Calculated properties

* Sr2MgIn in Fm-3m, #225: DFT (r2SCAN) formation energy per atom -0.32 eV per atom